Simulation summary

A self-trapped electron in LaAuO [P4/nmm] was studied in r²SCAN (remark: The perfect crystal gains by a distortion that a defect or a carrier set off in another calculation, so it is probably unstable at 0 K, and these numbers are for the undistorted form; no self-trapped carrier was found), where its E_ST equals 0.00 eV. Within r²SCAN, CaCo12B6 [R-3m] is found to have a site-resolved magnetic moment (Ca) of -0.05 Bohr magnetons and a site-resolved magnetic moment (B) of -0.07 Bohr magnetons. InTi2RuO5 [C2/m] was studied in r2SCAN+U, where its D_calc equals 6.16 g cm⁻³ and its energy relative to the most stable decomposition products equals 289 meV/atom. Within r2SCAN+rVV10, C6H2Ag2N2O4 [P4_3] is found to have a m_e* of 7.00 m_e.